Simulation summary

rhombohedral Mg$_3$Mn$_2$O$_5$ in R$\bar{3}$m, #166 by PBEsol+DMFT at 600 K, paramagnetic → largest single-axis instantaneous local moment from dynamical mean-field theory 4.86 Bohr magnetons, largest long-lived local moment along one axis in paramagnetic DMFT 4.84 Bohr magnetons, DMFT band gap in the paramagnetic phase 4.2 eV